Calculations on rhombohedral Pt3Te4(0001)/orthorhombic LaYO3(110) with r²SCAN+rVV10 yield a minimum distance across the interface d_min of 1.99 Å and an interfacial dipole shift of 1.72 eV.
With r²SCAN+rVV10, we obtain for R3c BiFeO3(11-20) on R3m BaTiO3(11-20) a minimum distance across the interface d_min of 1.96 Å.
Calculations on Pmmn Cu3Sn(100) on Pnma SnSe(100) with r²SCAN+rVV10 yield a minimum distance across the interface d_min of 2.73 Å and an interfacial dipole shift of 0.41 eV.
Calculations on cubic LaN(100)/cubic InP(100) with r²SCAN+rVV10 yield a minimum distance across the interface d_min of 1.72 Å and an interfacial dipole shift of -1.95 eV.
With r²SCAN+rVV10, we obtain for P-6m2 MoC(11-20) on R-3 MgPSe3(0001) a minimum distance across the interface d_min of 1.83 Å and an interfacial dipole shift of -0.899 eV.
With r²SCAN+rVV10, we obtain for P4/mmm CoPt(001) on Pnna GeAsSe(001) a minimum distance across the interface d_min of 2.31 Å and an interfacial dipole shift of -0.51 eV.
Calculations on cubic ScAl3(111)/rhombohedral Bi2Te2Se(0001) with r²SCAN+rVV10 yield a minimum distance across the interface d_min of 2.88 Å.
Calculations on cubic Cu3NbSe4(100)/cubic ZnS(100), fit 2 with r²SCAN+rVV10 yield a minimum distance across the interface d_min of 2.28 Å.
Calculations on I4/mcm Zr2Ni(101) on 4H SiC(11-20) with r²SCAN+rVV10 yield a minimum distance across the interface d_min of 2.07 Å and an interfacial dipole shift of -1.28 eV.
With r²SCAN+rVV10, we obtain for P6/mmm YGa2(11-20) on Immm Na2PtO2(001) a minimum distance across the interface d_min of 2.13 Å and an interfacial dipole shift of 1.82 eV.
With r²SCAN+rVV10, we obtain for hexagonal MoP(0001)/M'-type GdTaO4(001) a minimum distance across the interface d_min of 1.97 Å and an interfacial dipole shift of -0.37 eV.
With r²SCAN+rVV10, we obtain for P63/mmc C(0001) on F-43m CdSe(110) a minimum distance across the interface d_min of 3.46 Å and an interfacial dipole shift of -0.39 eV.
With r²SCAN+rVV10, we obtain for body-centered cubic Nb(110)/hexagonal Si3N4(10-10) a minimum distance across the interface d_min of 2.10 Å and an interfacial dipole shift of -0.0909 eV.
Calculations on Imm2 Cu2SnTe3(101) on P63/mmc BN(0001) with r²SCAN+rVV10 yield a minimum distance across the interface d_min of 3.21 Å and an interfacial dipole shift of 0.265 eV.
With r²SCAN+rVV10, we obtain for body-centered cubic Mo(110)/skutterudite IrSb3(110) a minimum distance across the interface d_min of 2.62 Å.
Calculations on R32 Ni3Se2(10-11) on P42/mnm SnO2(100), fit 2 with r²SCAN+rVV10 yield a minimum distance across the interface d_min of 1.93 Å and an interfacial dipole shift of -1.59 eV.